- NbSe2I2 (space group C2/m): DFT-r2SCAN electronic part of the relative permittivity (εel) 6.82
- Ba2Mn2CuGaP4 (space group P42/nmc): DFT-r2SCAN mass per unit volume 5.11 g cm⁻³, decomposition energy (negative if stable) 23 meV per atom, cohesive energy of the solid 3.96 eV atom⁻¹, density of states at the Fermi level 0.05 per eV per atom
- Sr2LuSbO6 (space group R-3): G0W0@r2SCAN, before the exciton theoretical G₀W₀ quasiparticle gap (excitonic effects neglected) 6.19 eV
- K2NiAs2 (space group Cmcm): DFT-PBE mass per unit volume 3.36 g cm⁻³, decomposition energy (negative if stable) 125 meV per atom, cohesive energy of the solid 2.79 eV atom⁻¹, density of states at the Fermi level 0.656 per eV per atom
- wurtzite MgSe (space group P63mc), +1% biaxial strain in the (0001) plane: DFT-PBEsol lowest optical phonon frequency at Γ (imaginary shown as negative) 55.86 cm^-1, average lattice thermal conductivity at 300 K 17.49 W m⁻¹ K⁻¹, κ_lat ⊥ c at 300 K 16.61 W m⁻¹ K⁻¹, lattice contribution to the c-axis thermal conductivity at 300 K 19.27 W m⁻¹ K⁻¹, average κL at 300 K (isotopically pure) 18.74 W m⁻¹ K⁻¹
- LuAl2Si2 (space group P-3m1): r2SCAN, harmonic lowest zone-centre optical mode frequency calculated with r2SCAN (negative if imaginary) 151 cm^-1, highest Γ-point phonon frequency without LO-TO splitting (r2SCAN) 390 cm^-1, lowest cell-doubling phonon frequency (r2SCAN, negative if imaginary) 63 cm^-1, r2SCAN imaginary soft-mode frequency (most negative value, 0 if none) 0 cm^-1, highest r2SCAN phonon frequency 391 cm^-1, centre of gravity of the r²SCAN vibrational density of states 239 cm^-1
- C2N4S2 (space group P21/c): r2SCAN+D4 mass per unit volume 1.82 g cm⁻³, decomposition energy (negative if stable) 389 meV per atom
- Au3Pd (space group Pm-3m), on the lattice of Au3Cu: DFT-PBE Fermi velocity averaged over the Fermi surface 9.850 10⁵ m/s
- spinel cobalt chromite, neutral Co vacancy, 28-atom cell: DFT-PBEsol cell spin magnetic moment 13 μ_B, largest single-site spin moment (m_max) 2.279 μ_B
- ScS (space group Fm-3m), on the lattice of YS: DFT-PBEsol ⟨dNN⟩ 2.729 Å, mean distance between the scandium site and the 6 closest atoms 2.729 Å
- NbRu2Ir (space group P4/mmm): DFT-PBEsol Debye temperature ΘD from the average sound velocity 469.5 K
- Ni3Be2Si2 (space group R-3m): DFT-r2SCAN mass per unit volume 5.69 g cm⁻³, decomposition energy (negative if stable) 14 meV per atom, cohesive energy of the solid 4.86 eV atom⁻¹, density of states at the Fermi level 0.27 per eV per atom